Formula; Space group; System; Functional; Remark; Result
Nb2Se9; No. 2; Se vacancy defect, 2i, frac. coords. 0.23 0.43 0.09, growth conditions minimizing the defect's E_form; r²SCAN+rVV10 with HSE06 band edges; "further charges may be stable; From another starting structure this defect rearranged the whole cell, so a lower form exists, its energies are upper limits, and its levels may be wrong"; defect formation energy at mid-gap 0.70 eV
Li2Rb2SiO4; No. 2; -; r²SCAN; -; formation enthalpy -2.4 eV atom⁻¹
amorphous Si–N (83 at.% Si and 17 at.% N, 2.543 g/cm3); -; -; r²SCAN+rVV10; a learned potential made the glass; cell pressure 2.4 GPa
Al2Ti5C3 MAX phase; -; -; GGA-PBEsol; -; formation enthalpy -0.8 eV atom⁻¹
ErKO2; No. 166; Er on the K site, in the growth limit that most favours this defect; r²SCAN with HSE06 band edges; further charges may be stable; ΔEf(q = +2) with the Fermi energy at the VBM -5.08 eV
wurtzite MgTe; P63mc; interstitial Te, in the growth that favours it most; r²SCAN+rVV10 with HSE06 band edges; -; "ΔEf(q = +4) with the Fermi energy at the VBM 1.47 eV; ΔEf(q = +3) with the Fermi energy at the VBM 1.02 eV; ΔEf(q = +2) with the Fermi energy at the VBM 0.57 eV; ΔEf(q = +1) with the Fermi energy at the VBM 0.98 eV; ΔEf(q = 0) with the Fermi energy at the VBM 1.58 eV; ΔEf(q = -2) with the Fermi energy at the VBM 6.32 eV"
edenharterite PbTlAs3S6; -; -; r²SCAN; -; "arsenic 4s occupation number per atom 1.8; occupied As 4s band centre relative to the VBM -10.12 eV; arsenic 4p occupation number per atom 2.7; sulfur 3p occupation number per atom 4.5; occupied S 3p band centre relative to the VBM -2.30 eV"
RbBaTaO4; P21/m; -; r²SCAN+rVV10; -; "Vzz at the Rb nucleus -8.36 ×10²¹ V/m²; (Vxx − Vyy)/Vzz at the Rb site 0.16; size of the Rb NMR quadrupolar coupling CQ 27.0 MHz; highest NQR transition frequency for Rb 13.5 MHz; Vzz at the Ba nucleus -8.91 ×10²¹ V/m²; (Vxx − Vyy)/Vzz at the Ba site 0.57"
Sm2Co(SO4)2(TeO3)2; P-1; -; r²SCAN+U; -; "mean Bader charge on samarium atoms 2.33 e; mean Bader charge on cobalt atoms 1.45 e; mean Bader charge on tellurium atoms 2.40 e; mean Bader charge on sulfur atoms 4.09 e; mean Bader charge on oxygen atoms -1.36 e"
CoZr3; No. 62; -; r²SCAN; -; "mean Bader basin volume V_Bader of Zr 19.7 Å^3; mean Bader basin volume V_Bader of Co 21.6 Å^3"
PdNiNb2Hf2; No. 99; -; SevenNet-0 (machine-learned potential); -; mixing energy relative to HfNbPd and HfNbNi in the P4/nmm structure 28.68 meV per atom
LiTl2ScCl6; Fm-3m; -; r²SCAN+rVV10; -; "Vzz at the Li nucleus 0.00 ×10²¹ V/m²; Vzz at the Tl nucleus 0.00 ×10²¹ V/m²; Vzz at the Sc nucleus 0.00 ×10²¹ V/m²; Vzz at the Cl nucleus 4.60 ×10²¹ V/m²; (Vxx − Vyy)/Vzz at the Cl site 0.00; size of the Cl NMR quadrupolar coupling CQ 9.08 MHz"
NaMgAuTe2; P2/c; -; r²SCAN+rVV10 shifted to the HSE06 gap; -; "calculated E_onset − Eg 0.68 eV; threshold energy for direct absorption of 10 per micrometer 3.01 eV; α at 589 nm (direct transitions only) 0.44 per μm; limiting efficiency of a 0.5-micrometre-thick solar cell based on the direct absorption spectrum 12.7 %"
In2Ga2P2SbAs; P2; -; GGA-PBEsol; -; min. optical phonon freq. at Γ (imag. as negative) 51.60 cm-1
InS; P63/mmc; holes; HSE06 + spin-orbit coupling; -; "Seebeck coefficient at 900 K and a carrier concentration of 1e+18 cm⁻³ 607 μV K⁻¹; Seebeck coefficient at 900 K and a carrier concentration of 1e+19 cm⁻³ 409 μV K⁻¹; Seebeck coefficient at 900 K and a carrier concentration of 1e+20 cm⁻³ 216 μV K⁻¹"
CaBi2Te4; R-3m; -; r²SCAN+rVV10 and r²SCAN; -; "electron Fröhlich coupling constant 0.569; polaron binding energy E_pol (electron) 8.9 meV; electron polaron effective mass 0.20 mₑ; valence-band Fröhlich constant 0.793; stabilisation energy of the hole polaron 12 meV; polaron-renormalised hole mass 0.41 mₑ"
Ta2Ni21B6; Fm-3m; -; r²SCAN; -; bulk modulus B0 262 GPa
cubic CuI(111)A/rhombohedral MoS2(0001) junction; -; -; r²SCAN+rVV10; -; "separation work 0.345 J/m^2; closest atomic contact across the interface 2.27 Å; interfacial dipole shift 0.164 eV"
Al2NiV; No. 123; -; r²SCAN; -; calculated Eg 0.0 eV
AgCu3V4O12; Im-3; -; r²SCAN; -; "distance between the nearest vanadium and oxygen atoms 1.91 Å; distance between the nearest copper and oxygen atoms 1.96 Å; distance between the nearest silver and oxygen atoms 2.60 Å"
Mo(S1−xOx)2 (x = 0.128); No. 160; random solid solution; HSE; -; calculated Eg 1.4 eV
TcC3O3Cl; No. 217; -; r²SCAN+rVV10 shifted to the HSE06 gap; -; "refractive index n (λ → ∞) 1.97; high-frequency relative permittivity 3.87; n at 589 nm 2.03; Abbe coefficient 22; threshold energy for direct absorption of 1 per micrometer 4.24 eV; calculated E_onset − Eg 0.00 eV"
VCr3GaTe8; No. 160; -; r²SCAN+rVV10; -; "logarithmic derivative of the magnetic moment with respect to volume 0.58; K 45.3 GPa"
ZnAu4AgMg2; No. 123; -; r²SCAN; -; "imaginary part of the interband dielectric function at 3 eV 3.5; imaginary part of the interband dielectric function at 5 eV 3.8"